Compound; Space group; Functional; Result
Ga3AlN3P; Ima2, #46; MACE-MPA-0+D3(BJ) (machine-learned potential); unit cell volume (32 atoms) 420.2 Å³
Na3MnF6; P21/c; r²SCAN+U; "unit cell volume 247.4 Å³; number of atoms in the cell 20"